DFT results

| formula | space group | method | result |
|---|---|---|---|
| Cs2Cd6O7 | P42/mnm, tetragonal | r2SCAN | theoretical density 6.92 g cm⁻³; energy relative to the most stable decomposition products 33 meV per atom; cohesive energy Ec 3.07 eV atom⁻¹ |
| Mg2InO2(BO3) | Pm, monoclinic | r2SCAN | theoretical density 4.52 g cm⁻³; energy relative to the most stable decomposition products 26 meV per atom; cohesive energy Ec 5.49 eV atom⁻¹ |
| KBa2Bi2O7 | I4mm, tetragonal | r2SCAN | theoretical density 6.90 g cm⁻³; energy relative to the most stable decomposition products 1 meV per atom; cohesive energy Ec 4.35 eV atom⁻¹; DOS at the Fermi level 0.11 per eV per atom |
| Ag2PbGeS4 | Ama2, orthorhombic | r2SCAN | theoretical density 5.68 g cm⁻³; energy relative to the most stable decomposition products -1 meV per atom; cohesive energy Ec 3.44 eV atom⁻¹ |
| MgMn2O4 | I41/amd | r²SCAN+U+rVV10 | theoretical density 4.34 g cm⁻³; energy relative to the most stable decomposition products -4 meV per atom |
| Al3Ge5Si2As2 | P3m1 | r2SCAN | theoretical density 4.00 g cm⁻³; energy relative to the most stable decomposition products 46 meV per atom; cohesive energy Ec 3.93 eV atom⁻¹; DOS at the Fermi level 0.18 per eV per atom |
| potassium trichloride | Pccm, orthorhombic | r2SCAN | theoretical density 1.93 g cm⁻³; energy relative to the most stable decomposition products 31 meV per atom; cohesive energy Ec 2.36 eV atom⁻¹ |
| Na4NiOF4 | Cm, monoclinic | r²SCAN+U | theoretical density 3.51 g cm⁻³ |
| BiPoBr | P-3m1, trigonal | r²SCAN+rVV10 | theoretical density 7.60 g cm⁻³; energy relative to the most stable decomposition products 24 meV per atom; cohesive energy Ec 2.63 eV atom⁻¹ |
| Ca2FeN2 | C2/m, monoclinic | r2SCAN | theoretical density 3.49 g cm⁻³; energy relative to the most stable decomposition products -27 meV per atom; cohesive energy Ec 4.58 eV atom⁻¹ |
| YPd5Au2 | P4/mmm, tetragonal | r2SCAN | theoretical density 12.59 g cm⁻³; cohesive energy Ec 4.41 eV atom⁻¹; DOS at the Fermi level 0.47 per eV per atom |
| Ba2VWO6 | P1, triclinic | r²SCAN+U | theoretical density 7.36 g cm⁻³; energy relative to the most stable decomposition products 57 meV per atom |